Simulation summary

(100)-oriented tetragonal SrMgAsF surface (No. 129), top layer SrMgAsF, then SrMgAsF | r2SCAN | filled surface states above valence top: 0.28 eV | tensile surface stress averaged over directions: -0.5 N/m
rhombohedral Ca6Ni16Si7 (No. 160) | r2SCAN | volume: 14.4 Å³ per atom
orthorhombic ErSi (No. 63) | r2SCAN | unscreened plasma energy of free electrons: 3.99 eV | least unscreened plasma energy over polarisations: 2.22 eV | lowest plasmon: 15.36 eV | sunlight absorbed by an opaque piece: 52 % | daylight through a 10 nm film: 31 % | width of hyperbolic range: 0.43 eV
monoclinic La2Pt2Au3 (No. 12) | r2SCAN | mean Bader basin volume (La): 20.5 Å³ | mean Bader basin volume (Pt): 23.3 Å³ | mean Bader basin volume (Au): 22.3 Å³
cubic K2BiPuO6 (No. 225) | r2SCAN | formation energy: -2.07 eV per atom
rhombohedral Y4Ti3GeO14 (No. 166), Ti_Ge, in the growth that favours it most | r2SCAN with HSE06 band edges (remark: further charges may be stable) | formation energy with Fermi level in mid gap: 0.15 eV
triclinic Li8Nb2O9 (No. 2), Ti_Nb, site 2i at 0.14 0.12 0.86 | r2SCAN with HSE06 band edges (remark: further charges may be stable) | transition level above valence band (+1/-1): 1.11 eV | transition level below conduction band (+1/-1): 3.83 eV
monoclinic LiCa2PuTe4 (No. 10) | r2SCAN+rVV10 | formation energy: -1.60 eV per atom